- SnHgLi2Te4 (space group No. 121): r²SCAN density 5.31 g/cm³, energy above competing phases -8 meV/atom, cohesive energy 2.57 eV/atom